- intermetallic CaMg₃In₉ in No. 12: r2SCAN unit cell volume 660.9 Å³, number of atoms in the cell 26
- PbCrO4 in P21/c: r2SCAN unit cell volume 352.6 Å³, number of atoms in the cell 24
- rhodium aluminum boride (Rh₆Al₂B) in No. 225: PBEsol unit cell volume 469.9 Å³, number of atoms in the cell 36
- gallium aluminum phosphide (GaAlP₂) in No. 160: LDA unit cell volume (hexagonal axes) 243.9 Å³, number of formula units Z 3
- Cs₂SnPCl in No. 187: PET-OMat-S (machine-learned potential) unit cell volume 215.7 Å³, number of formula units Z 1
- Sc2Rh4Ag2B in I4/mmm: MACE-MPA-0 (machine-learned potential) unit cell volume 274.9 Å³, number of atoms in the cell 18, volume per atom 15.27 Å³
- AlB2N2P in I-4m2: PBEsol unit cell volume (12 atoms) 111.6 Å³, volume per atom 9.299 Å³
- cadmium metastannate in No. 62: r2SCAN+D3(BJ)-ATM unit cell volume (Z = 4) 240.9 Å³
- intermetallic TbNi₂Ir₃ in No. 191: r2SCAN unit cell volume 93.60 Å³, number of atoms in the cell 6
- intermetallic Sc₂HfPd₅ in No. 55: r2SCAN unit cell volume 271.8 Å³, number of formula units Z 2
- intermetallic V₄CrNi in No. 123: LDA unit cell volume (Z = 1) 71.16 Å³
- intermetallic TiTaRe₂ in No. 166: r2SCAN unit cell volume (hexagonal axes, 24 atoms) 374.2 Å³
- intermetallic LaAg₂In₂ in No. 69: HSE06 unit cell volume (Z = 4) 498.8 Å³
- Ni₆Si₂Ge in No. 174: PBEsol unit cell volume 99.15 Å³, number of formula units Z 1
- mercury cadmium oxide (HgCd₅O₆) in No. 12: r2SCAN unit cell volume 318.0 Å³, number of formula units Z 2
- titanium orthosilicate in No. 109: PBE unit cell volume (24 atoms) 224.4 Å³, volume per atom 9.349 Å³
- strontium monosilicide in No. 63: MACE-MPA-0 (machine-learned potential) unit cell volume (8 atoms) 219.4 Å³
- CaSiO3 in Imma: HSE06 unit cell volume 181.6 Å³, number of atoms in the cell 20
- Ca4YSb3 in P-31m: r2SCAN unit cell volume 485.6 Å³, number of formula units Z 2
- strontium manganese silicide (SrMnSi₂) in No. 139: LDA unit cell volume 317.4 Å³, number of formula units Z 4
- ruthenium silicide (Ru₂Si) in No. 12: PET-OMAD-S (machine-learned potential) unit cell volume (Z = 4) 153.9 Å³
- intermetallic Hf₂TiNi in No. 123: PBEsol unit cell volume 68.56 Å³, number of atoms in the cell 4
- Pb₂MgTeO₆ in No. 225: r2SCAN unit cell volume (Z = 4) 509.2 Å³
- yttrium fluoroselenide in No. 194: SevenNet-0 (machine-learned potential) unit cell volume 262.1 Å³, number of atoms in the cell 12